## BaSrCaMgCd2Sb2As2 (space group No. 8), superlattice with 2/2 periodicity
HSE06 results
mean distance from Ba to its 11 nearest neighbours: 3.670 Å
mean distance from Sr to its 11 nearest neighbours: 3.620 Å